Computed values

SnGe (P63mc) | PET-OMat-S (machine-learned potential) | unit cell volume (4 atoms): 120.3 Å³
HgBe3Se4 (P-43m, No. 215) | DFT-LDA | unit cell volume: 152.8 Å³ | number of atoms in the cell: 8
Sn2ZrHfBa4O12 (I4/mmm, No. 139) | DFT (PBE) | unit cell volume: 593.0 Å³ | number of formula units Z: 2 | volume per atom: 14.82 Å³
hydrogen chloride (P6_3mc, No. 186) | PET-OMat-S (machine-learned potential) | unit cell volume: 101.1 Å³ | number of formula units Z: 2
Ni2Pd4Ge3 (Amm2, No. 38) | DFT (PBEsol) | unit cell volume: 247.1 Å³ | number of atoms in the cell: 18 | volume per atom: 13.73 Å³
Co3Ir5 (C2/c) | r2SCAN meta-GGA | unit cell volume (Z = 4): 420.5 Å³ | volume per atom: 13.14 Å³
MnBaB2O5 (P2_1/c, No. 14) | r2SCAN meta-GGA | unit cell volume (36 atoms): 465.8 Å³
NiCoMn2 (I-4m2, No. 119) | r2SCAN meta-GGA (remark: doubtful: it relaxed to a cell whose proportions differ from the given one's by over 8%) | unit cell volume (Z = 2): 99.33 Å³